orthorhombic strontium zinc oxysulfide (Cmc21) / r2SCAN meta-GGA / shear modulus 33.0 GPa / Young's modulus 84.8 GPa / Poisson ratio 0.29 / density 4.28 g/cm³ / hydrostatic bulk modulus 65.6 GPa / universal anisotropy index 0.67
cubic Nb6MnIn (Pm-3) / r2SCAN meta-GGA / states at the Fermi level 0.62 per eV per atom
rhombohedral Sr2Rh5Zn12 (R-3m) / r2SCAN meta-GGA / field gradient Vzz (Sr) -0.85 ×10²¹ V/m² / field gradient's asymmetry (Sr) 0.00 / quadrupole coupling size (Sr) 6.28 MHz / highest NQR line (Sr) 1.05 MHz
hexagonal ScAgZn (P63/mmc) / r2SCAN meta-GGA / interband ε2 (0.5 eV) 92 / interband ε2 (0.75 eV) 63 / interband ε2 (1 eV) 26 / interband ε2 (1.25 eV) 16 / interband ε2 (1.5 eV) 22 / interband ε2 (2 eV) 13